MnIr2 (space group C2/m); r²SCAN (remark: not the ground state; doubtful); unit cell volume: 156.0 Å³; number of atoms in the cell: 12
tetragonal Ni2TlSe2 (space group I4/mmm, tetragonal); PBEsol; conventional cell volume: 190.9 Å³; number of formula units Z: 2
PbNa2GeO4 (space group I222); PBEsol; cell volume V (Z = 2): 223.0 Å³; volume per atom: 13.93 Å³
tetragonal Ta2AuAl (space group I4/mmm, tetragonal); PBEsol; unit cell volume: 132.1 Å³; number of formula units Z: 2
trigonal In4NP3 (space group P3m1, trigonal); r²SCAN; cell volume V (8 atoms): 184.6 Å³
monoclinic Y2IrO6 (space group P21/c, monoclinic); r²SCAN; cell volume V (18 atoms): 234.5 Å³
orthorhombic Hf2ZrTaSi4 (space group Pmm2, orthorhombic); PET-MAD-S 1.6 (machine-learned potential); unit cell volume: 138.7 Å³; number of formula units Z: 1
wurtzite SnC (space group P63mc); PBE; cell volume V: 65.66 Å³; number of atoms in the cell: 4; volume per atom: 16.41 Å³
triclinic LiHgAl3Si3O12 (space group P-1, triclinic); r²SCAN; unit cell volume: 413.2 Å³; number of formula units Z: 2; volume per atom: 10.33 Å³
Ga4B2N4AsP (space group Cm); SevenNet-0 (machine-learned potential); volume of the unit cell (24 atoms): 294.1 Å³
trigonal LaAlSi2 (space group P-3m1, trigonal); r²SCAN; unit cell volume: 173.9 Å³; number of formula units Z: 2
rhombohedral Ba2LaTaS6 (space group R-3, rhombohedral); PBEsol; unit cell volume (hexagonal axes, Z = 3): 787.2 Å³
trigonal MgZn2N2 (space group P-3m1, trigonal); r²SCAN; cell volume V (Z = 1): 54.32 Å³
monoclinic Ru2IrO5 (space group C2/c, monoclinic); r²SCAN; unit cell volume: 344.0 Å³; number of atoms in the cell: 32
monoclinic FePt2Pd2Ni3 (space group P2/m, monoclinic); HSE06; unit cell volume (Z = 1): 110.1 Å³; volume per atom: 13.76 Å³
monoclinic Sb2Te3 (space group C2/m, monoclinic); r2SCAN+rVV10; unit-cell volume: 665.8 Å³; number of atoms in the cell: 20; volume per atom: 33.29 Å³
trigonal Ru3PtNi2 (space group P3m1, trigonal); PBEsol; unit cell volume: 77.11 Å³; number of atoms in the cell: 6; volume per atom: 12.85 Å³
ZrTi2Ga4 (space group I4/mmm); r²SCAN; conventional cell volume (14 atoms): 231.6 Å³
Ca2IrSi2 (space group C2/c); r²SCAN; unit cell volume: 404.0 Å³; number of formula units Z: 4
Nb6W (space group C2/m); PET-OMAD-S (machine-learned potential); cell volume V (14 atoms): 241.6 Å³
orthorhombic La3Ni3Ga (space group Cmcm, orthorhombic); r²SCAN; volume of the conventional unit cell: 593.3 Å³; number of formula units Z: 4
GaB3N4 (space group Imm2); PET-MAD-S 1.6+D3(BJ) (machine-learned potential); cell volume (Z = 2): 173.5 Å³; volume per atom: 10.85 Å³
Pb2GeSi7 (space group R3m); PBEsol; cell volume (hexagonal axes): 708.8 Å³; number of formula units Z: 3
Tl3Ba2US6 (space group C2/m); r2SCAN+rVV10; conventional cell volume: 714.2 Å³; number of atoms in the cell: 24
tetragonal Lu2V2O7 (space group I-4m2, tetragonal); PBEsol; cell volume: 487.1 Å³; number of atoms in the cell: 44
monoclinic BaSrTiSe4 (space group P21/m, monoclinic); r²SCAN; volume of the conventional unit cell (Z = 2): 429.7 Å³
VCo4Ga3 (space group I4/mmm); PBEsol; unit cell volume: 183.7 Å³; number of formula units Z: 2
KScSTe (space group R3m); LDA; conventional cell volume (hexagonal axes, 12 atoms): 303.1 Å³; volume per atom: 25.26 Å³
Rb2CdCl2Br2 (space group I4/mmm); PBEsol; unit-cell volume (14 atoms): 453.4 Å³
monoclinic ScIn5O4 (space group P2/m, monoclinic); r²SCAN; cell volume: 182.7 Å³; number of formula units Z: 1
orthorhombic ScPd2Au7 (space group Cmmm, orthorhombic); r²SCAN; cell volume (Z = 2): 341.2 Å³; volume per atom: 17.06 Å³
rhombohedral La2CoSn (space group R3m, rhombohedral); r²SCAN; unit-cell volume (hexagonal axes): 306.4 Å³; number of atoms in the cell: 12; volume per atom: 25.53 Å³